Computed values

According to r2SCAN, Cu6AlSn (space group Pmm2, No. 25) has a shear modulus of 52.1 GPa, a Young's modulus of 139 GPa, a Poisson ratio of 0.33, a density of 8.38 g/cm³, a hydrostatic bulk modulus of 137 GPa and a universal anisotropy index of 0.24.
At the r2SCAN+U level, NbV3O8 (space group Cm, No. 8) shows a shear modulus of 56.2 GPa, a Young's modulus of 151 GPa, a Poisson ratio of 0.35, a density of 4.25 g/cm³, a hydrostatic bulk modulus of 166 GPa and a universal anisotropy index of 0.60.
At the r2SCAN level, Er5Rh2O12 (space group C2/m, No. 12) shows a shear modulus of 76 GPa and a Young's modulus of 199 GPa.
According to r2SCAN, Y3Cu2B2N3 (space group I4/mmm, No. 139) has a shear modulus of 107 GPa, a Young's modulus of 266 GPa, a Poisson ratio of 0.24, a density of 6.14 g/cm³, a hydrostatic bulk modulus of 171 GPa and a universal anisotropy index of 0.30.
At the r2SCAN+rVV10 level, C14H10BrNS (space group P-1, No. 2) shows a shear modulus of 4.9 GPa, a Young's modulus of 13.0 GPa, a Poisson ratio of 0.32, a density of 1.74 g/cm³, a hydrostatic bulk modulus of 12.0 GPa and a universal anisotropy index of 2.5.
At the r2SCAN level, Ca3RhIn3Ge2 (space group P-62m, No. 189) shows a shear modulus of 39.1 GPa, a Young's modulus of 97.7 GPa, a Poisson ratio of 0.25, a density of 5.78 g/cm³, a hydrostatic bulk modulus of 65.1 GPa and a universal anisotropy index of 0.27.
According to r2SCAN, Ca2Cu3Ge2 (space group C2/m, No. 12) has a shear modulus of 38.8 GPa, a Young's modulus of 98.5 GPa, a Poisson ratio of 0.27, a density of 5.46 g/cm³, a hydrostatic bulk modulus of 70.4 GPa and a universal anisotropy index of 0.39.
According to r2SCAN, Y2CuS (space group Cmcm) has a shear modulus of 39.1 GPa, a Young's modulus of 102 GPa, a Poisson ratio of 0.30, a density of 5.27 g/cm³, a hydrostatic bulk modulus of 84.4 GPa and a universal anisotropy index of 0.90.
At the r2SCAN level, La2Pd6Ge (space group C2/m, No. 12) shows a shear modulus of 33.3 GPa, a Young's modulus of 91.7 GPa, a Poisson ratio of 0.37, a density of 9.59 g/cm³, a hydrostatic bulk modulus of 122 GPa and a universal anisotropy index of 0.51.
According to r2SCAN, CuAlSe2 (space group R3m, No. 160) has a shear modulus of 26.6 GPa, a Young's modulus of 69.9 GPa, a Poisson ratio of 0.31, a density of 4.72 g/cm³, a hydrostatic bulk modulus of 62.1 GPa and a universal anisotropy index of 0.89. As measured, CuAlSe2 (chalcopyrite, I-42d) has a density of 4.7 g/cm³ and a bulk modulus of 84 GPa.
At the r2SCAN level, Ti2ZnGa3 (space group Cmmm, No. 65) shows a shear modulus of 79 GPa and a Young's modulus of 195 GPa.
At the r2SCAN level, Mg8ZnGa2 (space group C2/m, No. 12) shows a shear modulus of 20.3 GPa, a Young's modulus of 53.1 GPa, a Poisson ratio of 0.31, a density of 2.98 g/cm³, a hydrostatic bulk modulus of 46.1 GPa and a universal anisotropy index of 1.1.